Computed values

At the r2SCAN with HSE06 band edges level, an interstitial hydrogen atom (H_i) in Lu3Ga5O12 garnet shows a (+/-) charge transition level above the VBM of 4.30 eV and a (+/-) charge transition level below the CBM of 0.90 eV.

According to r2SCAN+rVV10, Si0.9Ca0.1O1.9 glass (remark: a learned potential made the glass; the cells have voids) has a cv (harmonic, 500 K) of 0.956 J/(g K) and a cv (harmonic, 600 K) of 1.02 J/(g K).

According to HSE06, the (001) Nb6Mo5Pt surface (Immm) (13.5 Å slab) has a computed Eg of 0.00 eV.

According to PBEsol, Ca6Zn5Sn (Immm) (remark: without LO-TO splitting) has a highest Γ-point phonon frequency of 197 cm⁻¹.

At the SevenNet-0 (machine-learned potential) level, KLaHf2O6 (P4/mmm) shows a lowest zone-center optical phonon frequency (negative if imaginary) of -53.03 cm⁻¹.

According to Boltzmann equation in r2SCAN+rVV10, 1T-HfS2 (P-3m1) has a relative coherence contribution to the lattice thermal conductivity at 300 K (BTE, r2SCAN) of 0.67 %, a lattice thermal conductivity along the least conductive direction at 300 K (BTE, r2SCAN) of 2.96 W/mK, an average phonon broadening relative to mode frequency at 300 K from the BTE with the r2SCAN functional of 2.75 % and a direction-averaged lattice thermal conductivity κL at 300 K from dispersion-corrected r2SCAN of 13.62 W/mK.

At the r2SCAN with HSE06 band edges level, vanadium at the copper position in CuGa2AsSe2 (I-4m2) (remark: further charges may be stable) shows a number of unpaired electrons (q = +2) of 2 and a number of unpaired electrons (q = +1) of 3.

According to r2SCAN+SOC, Pt5TlAs (P4/mmm) (remark: The undoped crystal's own electrons and holes change the coefficient by 10 μV/K or more up to 10²⁰ per cm³ at 300 K, up to 10²¹ at 600 K and up to 10²¹ at 900 K, and the second set's often at heavier doping and lower temperature too. Those values, of which some even have their sign reversed, hang on the overlap, and on giving electrons and holes the same relaxation time. r2SCAN can close a real gap. HSE06 gives these bands no gap) has an a-axis Seebeck coefficient αa (undoped, T = 300 K) of 1 uV/K, an a-axis Seebeck coefficient αa (undoped, T = 600 K) of 2 uV/K, an a-axis Seebeck coefficient αa (undoped, T = 900 K) of 0 uV/K, an intrinsic Seebeck coefficient along the c axis at 300 K of -7 uV/K, an intrinsic Seebeck coefficient along the c axis at 600 K of -13 uV/K and an intrinsic Seebeck coefficient along the c axis at 900 K of -19 uV/K.